First-principles data

When orthorhombic Ta₄GeSi₇ [Pmm2, orthorhombic] is calculated with DFT (LDA), the unit cell volume is 173.0 Å³ and the number of formula units Z is 1. We ran hybrid DFT (HSE06) on Pd6Cu [R-3] and found that its unit cell volume (hexagonal axes) is 306.1 Å³ and its number of atoms in the cell is 21. We ran DFT (r2SCAN) on cubic Lu₃Sc₂Al₃O₁₂ [Ia-3d, cubic] and found that its unit cell volume is 1824 Å³, its number of formula units Z is 8 and its volume per atom is 11.40 Å³. We ran MACE-MPA-0 (machine-learned potential) on tetragonal HfNi₂Si₂ [I4/mmm, tetragonal] and found that its unit cell volume (Z = 2) is 136.4 Å³. When orthorhombic CuAsSe [Pnma, orthorhombic] is calculated with DFT (LDA), the unit cell volume is 250.4 Å³, the number of formula units Z is 4 and the volume per atom is 20.87 Å³. We ran hybrid DFT (HSE06) on monoclinic SrMo₅O₈ [P2₁/c, monoclinic] and found that its unit cell volume (Z = 4) is 645.1 Å³ and its volume per atom is 11.52 Å³. When rhombohedral ScTlSe₂ [R-3m, rhombohedral] is calculated with DFT (r2SCAN), the unit cell volume (hexagonal axes, Z = 3) is 314.5 Å³. We ran SevenNet-l3i5 (machine-learned potential) on Cd2MgS2Se [P3m1] and found that its unit cell volume is 158.2 Å³ and its number of atoms in the cell is 6.